SCAN run on BaAl₂TiO₆ (barium aluminum titanium oxide) [No. 155] finished: CBM effective mass = 1.03 m_e
r2SCAN meta-GGA run on Ga₂Si₂O₇ [No. 227] finished: CBM effective mass = 0.31 m_e
r2SCAN meta-GGA run on Cs₃Nb₅O₁₄ (cesium niobium oxide) [No. 157] finished: CBM effective mass = 1.60 m_e
HSE06 hybrid DFT run on Li₁₀SiP₂Se₁₂ [No. 105], +0.5% [100] uniaxial strain finished: CBM effective mass = 0.46 m_e
HSE06 with spin-orbit coupling where it matters, over all directions run on ZnSn2O3 [Imm2] finished: CBM effective mass = 0.49 m_e
r2SCAN+rVV10 run on KNaWS₄ (potassium sodium tungsten sulfide) [No. 11] finished: CBM effective mass = 0.98 m_e
TASK run on urea (CH₄N₂O), under an applied pressure of 4 GPa finished: CBM effective mass = 2.46 m_e
r2SCAN meta-GGA run on BaMgC₂O₆ [No. 148] finished: CBM effective mass = 0.94 m_e
r2SCAN+rVV10 run on C₅H₁₃NO [No. 19] finished: CBM effective mass = 2.90 m_e
r2SCAN meta-GGA run on BaSrSn₂S₆ (barium strontium tin sulfide) [No. 38] finished: CBM effective mass = 0.18 m_e
r2SCAN meta-GGA run on KClF₆ [No. 148] finished: CBM effective mass = 6.20 m_e
r2SCAN meta-GGA run on ScNpTiO₆ (scandium neptunium titanium oxide) [No. 102] finished: CBM effective mass = 4.70 m_e
r2SCAN+D4 run on MgZn₃Se₄ (magnesium zinc selenide) [No. 8] finished: CBM effective mass = 0.14 m_e
HSE06 hybrid DFT run on Ga4AlP2Bi2Sb [Cm] finished: CBM effective mass = 0.03 m_e
r2SCAN meta-GGA run on Rb2TeO4 [Ama2] finished: CBM effective mass = 0.65 m_e
r2SCAN+D3(BJ) run on Sn₂SSe₃ [No. 12], C2/m ordering, 46% unlike pairs finished: CBM effective mass = 0.56 m_e